Simulation summary

Compound & Space group & Case & Method & Lattice thermal conductivity along c at 300 K by the Boltzmann equation in r2SCAN [W/(m K)] \\
\hline
MgNb4Se8 & F-43m & temperature: 300 & DFT (r2SCAN) & 5.94 \\
silver cadmium aluminum selenide AgCd2AlSe4 & Pmn21 & temperature: 300 & DFT (r2SCAN) & 1.73 \\